formula & space group & system & theory & result \\
\hline
CrPd5S (chromium palladium sulfide) & P4/mmm & - & r²SCAN & D(E_F) 0.83 per eV per atom \\
K3SrCe2S6 & C2/m & - & r2SCAN+rVV10 & Sr 4d contribution to N(E_F) in states per eV per Sr atom 0.011; Ce 5d contribution to N(E_F) in states per eV per Ce atom 0.004; Ce 4f contribution to N(E_F) in states per eV per Ce atom 5.35; S 3p contribution to N(E_F) in states per eV per S atom 0.004 \\
Na14Cd2O9 (sodium cadmium oxide) & P-3 & Na_{i} & HSE06 & (+/0) defect level above the top of the valence band 2.79 eV; donor ionization energy (+/0) 0.09 eV \\
Nb3SeI3Br4 & P3m1 & - & r2SCAN+rVV10 & vertical distance between the top and bottom atoms of a layer 3.56 Å; single-layer strain on separation from the parent crystal 0.0 %; layer-to-layer distance in the crystal 6.59 Å; closest atomic contact between neighboring layers 3.72 Å \\
YSc3In2N6 & Amm2 & -2.4% biaxial strain in the (001) plane & HSE06 & calculated smallest direct gap 2.007 eV \\
Mo-Ni-Pt compound MoNiPt6 & P4/mmm & - & r²SCAN & worst-axis ρ_0λ 24.2 ×10⁻¹⁶ Ω m²; current spin polarisation P 14 % \\
RuNiF6 (ruthenium nickel fluoride) & R-3 & in the FeNiF6 lattice & PBEsol+DMFT & largest long-lived d-shell local moment in the paramagnetic state 1.904 Bohr magnetons; largest instantaneous d-electron local moment 2.088 Bohr magnetons \\
TlIn3S5 (thallium indium sulfide) & C2/m & holes & r2SCAN + spin-orbit coupling & Seebeck coefficient α for a doping density of 1e+18/cm³ at 900 K 772 uV/K; Seebeck coefficient α for a doping density of 1e+19/cm³ at 900 K 574 uV/K; Seebeck coefficient α for a doping density of 1e+20/cm³ at 900 K 377 uV/K; Seebeck coefficient α for a doping density of 1e+21/cm³ at 900 K 197 uV/K \\